DFT results

Ga4 Ge1 Hf1 O14 Sn2 (No. 1) by r2SCAN with the gap of HSE06, with independent particles -> highest principal long-wave refractive index 1.98, energy of the single oscillator that stands for its dispersion 10.4 eV
C12H14F3NO4SSn (No. 2) by r2SCAN+rVV10 -> field gradient Vzz (N) 4.89 ×10²¹ V/m², field gradient's asymmetry (N) 0.16, quadrupole coupling size (N) 2.41 MHz, highest NQR line (N) 1.91 MHz, field gradient Vzz (Sn) -35.7 ×10²¹ V/m², field gradient's asymmetry (Sn) 0.32
Co1 Ta2 (No. 140), (001) biaxial strain, ε = -1% by EAM (force field) -> lowest optical phonon at the zone centre (negative if imaginary) 64.83 cm⁻¹
La2NiCu (P4/mmm) by SevenNet-0 (machine-learned potential) -> energy relative to the P21/m structure 33.44 meV/atom
B2 Ni1 O6 Ru1 (No. 148) by r2SCAN+U -> shear modulus 88 GPa, Young's modulus 229 GPa
Cu1 Mn1 Rh2 (No. 123) by r2SCAN -> bulk modulus 189 GPa
As1 Ga1 Ge1 Sr2 (No. 11) by HSE06 -> calculated least direct gap 0.75 eV, calculated band gap with spin-orbit coupling 0.28 eV, calculated least direct gap with spin-orbit coupling 0.75 eV
Gd7CoI12 (P1), 155Gd Mössbauer spectrum by r2SCAN+rVV10 -> mean isomer shift against a source in SmPd3 0.49 mm/s
Ag1 Se1 (No. 205) by HSE06 -> calculated least direct gap 1.91 eV
Bi2 Np1 O8 Pb1 (No. 65) by r2SCAN -> net spin moment (with spin-orbit coupling) 0.58 μB per formula unit
Ti3VCo4 (P4/mmm) by r2SCAN -> log moment slope with log volume 1.60, hydrostatic bulk modulus 172 GPa
bilayer with W0.25Mo0.75Te2 on top of WSTe by r2SCAN+rVV10 with HSE06 band edges -> electron barrier from the lower sheet into the upper -0.661 eV